Sr₃CaMnO₆ (space group R3̄c) was studied in r2SCAN+U, where its CV at 50 K equals 32 J/(mol K), its CV at 100 K equals 97 J/(mol K), its CV at 200 K equals 185 J/(mol K), its CV at 298 K equals 224 J/(mol K), its CV at 600 K equals 261 J/(mol K) and its CV at 1000 K equals 270 J/(mol K).